Computed values

r²SCAN predicts that PtSc4C2 in Cmcm has a stiffness coefficient c44 of 41.7 GPa, a stiffness coefficient c55 of 53.6 GPa and a stiffness coefficient c66 of 78.9 GPa.
HSE06 predicts that Sn2Mg2P3As in C2 (+1.5% biaxial strain in the (001) plane) has an a of 13.20 Å, a unit-cell parameter b of 6.015 Å, a c of 5.891 Å, a ρ of 3.623 g/cm3, an average nearest-neighbor distance of 2.547 Å and a minimum first-shell coordination distance d_min of As of 2.602 Å.
r²SCAN predicts that La7Ga3 in P63mc has a Vzz(Ga) of -2.47 ×10²¹ V/m², a Ga-site field-gradient asymmetry parameter of 0.59, a Ga quadrupolar coupling constant CQ (absolute value) of 10.2 MHz and a highest zero-field quadrupole resonance frequency of the Ga nuclei of 5.39 MHz.
HSE06 predicts that interstitial Se in wurtzite CdSe in P63mc has a PL FWHM (300 K, electron capture, initial charge +1) of 0.33 eV.
r2SCAN+rVV10 gives Bi2Sn3Be7 in P-3m1 (no spin) an E_form of 0.17 eV atom⁻¹.
r²SCAN predicts that Fe2ScSi2 in I4/mmm has a net magnetic moment μ of 0.97 μB per atom.
PET-OMAD-S (machine-learned potential) gives Zr2Nb3MoN6 in Amm2 an average volume per atom of 10.7 Å^3/atom.
r2SCAN+rVV10 gives half-Heusler LiZnAs in F-43m an elastic shear modulus of 48 GPa and an elastic modulus of 115 GPa.
HSE06 gives Ca2LuNbO6 in P21/c an ε_inf of 4.07, a refractive index (RI) of 2.02, a birefringence δ of 0.022, a sub-bandgap reflectance of 0.114 and an αel of 15.4 Å³ per formula unit.
r²SCAN predicts that Sn4Au3As in Cmmm has an electronic density of states at the Fermi level N(EF) of 0.41 per eV per atom.
PET-MAD-S 1.6 (machine-learned potential) predicts that Mo5GeSi4 in P4/mmm has a B0 of 200 GPa.
PBEsol predicts that ZnPt2Si2 in C2/m has a D(E) averaged from about 0.2 eV below to about 0.2 eV above EF of 0.284 states/eV per atom, a GH of 60.73 GPa, a modulus of elasticity (Hill average) of 161.9 GPa, a ν_VRH of 0.333, a longitudinal wave velocity of the polycrystalline aggregate of 4.759 km/s and a speed of sound (shear waves, polycrystal) of 2.382 km/s.